Formula & Space group & System & Method & Remark & Result \\
\hline
amorphous Zn49Ga25Zr20In6 oxide & - & - & r²SCAN+rVV10 & a learned potential made the glass & Cahill-Watson-Pohl minimum thermal conductivity at T = 300 K 0.96 W/m·K; Cahill–Pohl κ_min in the high-temperature limit 1.1 W/m·K; speed of sound (longitudinal) 5.21 km/s; shear sound velocity 2.64 km/s \\
NaYGeO4 & Pnma & at 600 K & r2SCAN & - & κL along a 2.3 W/m·K; lattice contribution to the b-axis thermal conductivity 3.1 W/m·K; lattice thermal conductivity along [001] 2.5 W/m·K \\